Computed values

| Crystal | Symmetry | Case | Functional | Remark | Result | experiment |
|---|---|---|---|---|---|---|
| tetragonal MgMn2FeC (magnesium manganese iron carbide) | P4/mmm | - | r2SCAN + SOC | - | MAE density 0.39 MJ/m³; E_MAE 0.051 meV per magnetic atom | - |
| trigonal LiPbPuBr6 (lithium lead plutonium bromide) | P-31c | - | r2SCAN+U | - | average QTAIM atomic volume of Li 4.0 Å³; average QTAIM atomic volume of Pb 25.9 Å³; average QTAIM atomic volume of Pu 21.6 Å³; average QTAIM atomic volume of Br 40.1 Å³ | - |
| monoclinic Au7Sn2Ge2 (gold tin germanide) | C2/m | - | r2SCAN | - | minimum Ge–Ge interatomic distance 2.65 Å; distance between the nearest gold and germanium atoms 2.66 Å; distance between the nearest gold and tin atoms 2.76 Å | - |
| trigonal Pb2Bi2S5 (lead bismuth sulfide) | P-3m1 | - | HSE12 | - | computed Eg^dir 1.450 eV | - |
| monoclinic C8H8N2S2 | P2_1/c | - | HSE06 | - | computed electronic band gap 3.15 eV | - |
| monoclinic Y2PdGe (yttrium palladium germanide) | P2_1/m | - | r2SCAN+rVV10 | - | mass per unit volume 6.51 g/cm³; energy relative to competing phases 9 meV/atom; cohesive energy Ec 5.28 eV per atom; Fermi-level density of states 0.17 per eV per atom | - |
| tetragonal Zn2SeTe | P-4m2 | under uniaxial strain of +1% in the [001] direction | HSE06 | - | computed electronic band gap 1.93 eV | unstrained ZnSe0.5Te0.5 (alloy, F-43m): band gap = 2.3 eV |
| Rb2K4Au2O | I4/mmm | - | r2SCAN | - | total spin moment (SOC included) 0.49 μB per formula unit | - |
| K2TlF5 | Pnma | - | r2SCAN | - | K-site Vzz 1.41 ×10²¹ V/m²; asymmetry parameter of the electric field gradient at K 0.80; K quadrupolar coupling magnitude 2.06 MHz; highest zero-field quadrupole resonance frequency of the K nuclei 1.13 MHz; Tl-site Vzz -13.2 ×10²¹ V/m²; asymmetry parameter of the electric field gradient at Tl 0.39 | - |
| tetragonal ZnIrTaO6 (zinc iridium tantalum oxide) | P4_2nm | - | r2SCAN | - | band-gap shift per unit pressure -2.8 meV/GPa; computed volume deformation potential of the band gap aV 0.60 eV; computed direct-gap volume deformation potential aV -0.24 eV; logarithmic derivative of the magnetic moment with respect to volume 0.17; bulk modulus of elasticity 211 GPa | - |
| CsSrBiBr6 | P312 | - | PBEsol | doubtful | reciprocal of the direction-averaged inverse hole effective mass 6.655 m_e | - |
| trigonal La3PSe2 | P-3m1 | - | r2SCAN+rVV10 | - | atomic volume 27.9 Å³ per atom | - |
| trigonal Al2Tl2TeSe3 | P3m1 | - | HSEsol | - | lowest optical phonon frequency at Γ (imaginary shown as negative) 32.46 cm^-1 | - |
| Pb2CdSnS4 | P4mm | +1.5% biaxial strain in the (001) plane | PET-OMat-S (machine-learned potential) | - | atomic volume 25.9 Å³ per atom | - |
| orthorhombic Pt3PbSb2 (platinum lead antimonide) | Cmcm | (100) face | r2SCAN | - | surface energy σ 0.72 J m-2 | - |
| orthorhombic PdPtS2 (palladium platinum sulfide) | Pmna | temperature: 300 | HSE06 | - | phonon thermal conductivity along c at 300 K from Boltzmann transport calculations with the HSE06 hybrid functional 55.32 W m-1 K-1 | - |